## RuHg7As16 [P1]
r²SCAN+rVV10 results
volume of the conventional unit cell (Z = 1): 577.2 Å³

## Rb5AgAs2 [R-3m]
PET-OMat-S+D3(BJ) (machine-learned potential) results
unit cell volume (hexagonal axes, Z = 3): 850.9 Å³